DFT results

[r2SCAN meta-GGA] Sr2Ir4InGa3 (P-4m2): unscreened plasma energy of free electrons = 3.73 eV, least unscreened plasma energy over polarisations = 2.50 eV, lowest plasmon = 13.02 eV, plasmonic quality −ε1/ε2 at 633 nm = 0.15, sunlight absorbed by an opaque piece = 41 %, daylight through a 10 nm film = 21 %
[DFT (PBEsol)] monoclinic SnSi₇ (tin silicide) (Cm), biaxial ε∥ = +0.8%, (001) plane: lowest optical phonon at the zone centre (negative if imaginary) = 66.37 cm⁻¹
[rVV10] C6H12N3OP (R3m), at 2 GPa: mean electron effective mass = 0.98 m_e
[DFT-LDA] cubic Nb₆MnRh intermetallic (Pm-3), neutral Rh monovacancy, simulation box of 32 atoms: density of states within about 0.4 eV of the Fermi level = 1.093 states/eV per atom
[r²SCAN+rVV10] AlInAs₂(100) [P-4m2] [zincblende (110)] grown on ScAlO₃(100) [Pnma]: work of separation = 0.77 J/m², shortest distance across = 1.81 Å, interface dipole = 1.69 eV
[r2SCAN meta-GGA] orthorhombic Ti₆Ir₅Cu intermetallic (Cmmm): mean Bader charge (Ti) = 1.50 e, mean Bader charge (Ir) = -1.68 e, mean Bader charge (Cu) = -0.57 e
[DFT (PBEsol)] monoclinic Au₅Cu₄Ga₂ intermetallic (C2/m), (001) surface plane, film 9.6 angstroms in thickness: surface energy = 1.0 J/m2
[DD-RSH-CAM] BaZnO2 (P3121), O vacancy (remark: further charges may be stable): transition level above valence band (+2/+1) = 3.09 eV, transition level below conduction band (+2/+1) = 2.35 eV, transition level above valence band (+1/0) = 3.52 eV, transition level below conduction band (+1/0) = 1.92 eV
[r2SCAN meta-GGA] cubic Pr₆Pd₁₃Cd₄ intermetallic (Im-3m): nearest neighbours (Pd–Cd) = 2.76 Å, nearest neighbours (Pr–Pd) = 2.96 Å
[r²SCAN and r²SCAN+rVV10] rhombohedral MgAl₂S₄ (magnesium aluminum sulfide) (R-3m): static dielectric constant = 8
[r2SCAN meta-GGA] orthorhombic Ce₂Ir₃Si₅ (cerium iridium silicide) (Ibam): volume = 17 Å³/atom
[HSE06 hybrid DFT] orthorhombic C1 Ge3 Pb1 Si3 (Pmm2) (remark: doubtful): theoretical smallest direct gap = 0.630 eV
[r2SCAN meta-GGA] tetragonal PdGa₄ intermetallic (P-42₁c): absorption of a small sphere in water (400 to 700 nm) = 8.6 μm²/μm³, absorption of a small sphere in water (700 to 1350 nm) = 2.2 μm²/μm³
[r2SCAN meta-GGA] orthorhombic NiPt₃ intermetallic (Pmmm): states at the Fermi level = 1.04 per eV per atom
[r2SCAN meta-GGA] orthorhombic ZrPd₈Al₂ intermetallic (Immm): colour CIELAB (L*) = 78, colour CIELAB (a*) = 3, colour CIELAB (b*) = -3, colour CIELAB (C*) = 5
[r²SCAN+rVV10 with HSE06 band edges] GaAs(110) [F-43m] grown on AlInP₂(100) [P-4m2] [zincblende (110)] (remark: not checked against measurements): valence offset (film less substrate) = 0.72 eV, conduction offset (film less substrate) = -0.16 eV; vs experiment: the interface of GaAs with In0.5Al0.5P: valence band offset 0.62 eV (GaAs's edge is the higher), conduction band offset 0.31 eV (In0.5Al0.5P's edge is the higher)
[r2SCAN meta-GGA] cubic LiTiCoGe (lithium titanium cobalt germanide) (F-43m): energy above hull = 0.0 meV/atom, cohesive energy = 4.22 eV/atom, density = 6.39 g/cm³
[r²SCAN+rVV10] Sr3CaSb2 (Immm): elastic constant (C11) = 56.7 GPa, elastic constant (C12) = 14.5 GPa, elastic constant (C13) = 14.4 GPa, elastic constant (C22) = 59.9 GPa, elastic constant (C23) = 18.2 GPa, elastic constant (C33) = 85.7 GPa
[r²SCAN+rVV10] tetragonal Sb1 Sc5 Te4 (I4/m): bulk modulus = 70 GPa
[DFT-LDA] rhombohedral Li₁₂Mg₆Ga intermetallic (R-3): reflectance at 58.4 nm by TDDFT = 0.20 %, reflectance at 30.4 nm by TDDFT = 0.00 %, depth of absorption at 58.4 nm by TDDFT = 315.3 nm, depth of absorption at 30.4 nm by TDDFT = 528.3 nm
[r²SCAN+rVV10] orthorhombic Cs₂NaScBi₂ intermetallic (Ibam): energy above hull = 0.0 meV/atom, cohesive energy = 2.73 eV/atom, density = 5.15 g/cm³, formation energy with spin-orbit coupling = -0.719 eV/atom
[r²SCAN+rVV10] rhombohedral K₂Ga₇Te (potassium gallium telluride) (R-3m): formation energy = -0.3 eV/atom
[DFT (PBEsol)] CaMg2S3 (C2/c): static dielectric constant = 16
[r²SCAN+rVV10] Ca₂SnO₄(010) [Pbam] grown on Mg₂PN₃(100) [Cmc2₁]: work of separation = 1.33 J/m², shortest distance across = 2.00 Å, interface dipole = -0.791 eV
[r2SCAN meta-GGA] monoclinic Ti₂V₂C₃ (titanium vanadium carbide) (C2/m), (31-1) surface plane: surface energy = 2.1 J/m2
[r²SCAN+rVV10] orthorhombic B1 Ta4 Te8 (Pbam): theoretical band gap = 0.0 eV
[r²SCAN+rVV10] NH4NaS (R-3m): electron density of states mass = 0.36 m_e, effective density of conduction states at 300 K = 5.5e+18 per cm³, distance to the next conduction band = 1.96 eV, hole mass = 4.3 m_e, hole density of states mass = 10 m_e, effective density of valence states at 300 K = 8e+20 per cm³
[r²SCAN+rVV10] monoclinic O3 Pb1 Se1 (P2₁/m): rms displacement along one axis at 0 K (Pb) = 0.039 Å, rms displacement along one axis at 0 K (Se) = 0.041 Å, rms displacement along one axis at 0 K (O) = 0.069 Å
[r2SCAN meta-GGA] rhombohedral FePt₄ intermetallic (R-3m): net magnetic moment = 0.8 μB/atom
[r2SCAN meta-GGA] NiAu₂ intermetallic, (001)-oriented film, ≈13 Å thick, Au → Cu substitution at the outermost Au sites: net magnetic moment = 0.2 μB/atom
[r2SCAN meta-GGA] Er2NiAs2 (P63/mmc): states at the Fermi level = 0.22 per eV per atom
[r2SCAN meta-GGA] tetragonal Co₅Ni₄ intermetallic (I4/mmm): bulk modulus = 224 GPa